DFT results

When intermetallic TaRh (Cmmm, orthorhombic) is calculated with SOGGA, the formation energy from the elements is -0.43 eV per atom.

We ran rev-vdW-DF2 on the copper bismuth oxide CuBiO2 (Pma2, orthorhombic) and found that its formation energy from the elements is -0.83 eV per atom.

When the rubidium silver iodide RbAgI2 (I-4m2, tetragonal) is calculated with r2SCAN-L (remark: doubtful: it includes the strain energy of another functional's geometry), the formation energy from the elements is -1.09 eV per atom.

Measurements on TiO2 (phase not stated) find a formation enthalpy of -944 kJ/mol, or -3.261 eV/atom (298 K). When TiO2 (titanium(IV) oxide) (Pbcn, orthorhombic) is calculated with r2SCAN, the formation energy from the elements is -3.27 eV per atom.